Calculated properties

When tetragonal Ga2Co3Nb in No. 123 is calculated with r2SCAN, the avg. Bader vol. (Nb) is 13.9 Å^3, the avg. Bader vol. (Co) is 12.8 Å^3 and the avg. Bader vol. (Ga) is 11.9 Å^3.